Calculated properties

Compound; Symmetry; Functional; Result
Ge2H2Cl4; P21/c; rVV10; unit cell volume (16 atoms) 363.8 Å³
orthorhombic NdZr3Ta2; Pmm2, no. 25; r²SCAN; unit cell volume (78 atoms) 1809 Å³
AlPb2NbO6; Amm2; GGA-PBEsol; "unit-cell volume 243.1 Å³; number of formula units Z 2; volume per atom 12.16 Å³"
cubic Nb3Ru; Fm-3m, no. 225; OFR2; unit-cell volume (16 atoms) 261.7 Å³